Ba2ZrSnO6 (P4/mmm), +1.2% biaxial strain in the (110) plane; DFT-PBEsol (remark: doubtful); hole effective mass (harmonic mean over directions): 1.196 m_0
RbEu₂O(BO₃) (#15); DFT-PBE; atomic volume: 16.0 Å³ per atom
La4Ge3 (I-43d); DFT (r2SCAN); volumetric mass density: 6.20 g/cm³; energy relative to competing phases: -53 meV/atom; E_coh: 4.88 eV per atom; density of states at the Fermi energy: 0.03 per eV per atom
Hg₄SeTe₃ (#115); Stillinger-Weber (force field) (remark: without LO-TO splitting); ω_max(Γ): 201 cm-1
indium gallium aluminum oxide InGa₂AlO₆ (#146), neutral antisite gallium on the aluminum sublattice, vs. pure elements, 40 atoms/cell; TPSS (remark: doubtful: it includes the strain energy of another functional's geometry); formation energy E_f: 3.07 eV
TlBiFeO₃Cl (#129); r²SCAN+U; atomic volume: 17.6 Å³ per atom
Ba₂AuSbO₃ (#107); r²SCAN+rVV10; volumetric mass density: 6.76 g/cm³; energy relative to competing phases: 256 meV/atom; E_coh: 4.67 eV per atom
Na₂PoI₆ (#162); DD-RSH-CAM with spin-orbit coupling; calculated E_gap: 1.69 eV